Computed values

With DFT-r2SCAN, we obtain for W₉Si [P4₂/mmc] a net magnetization of 0.0 μB per atom.

Calculations on Pt₃CTe [P2₁] with r2SCAN+rVV10 yield a net magnetization of 0.0 μB per atom.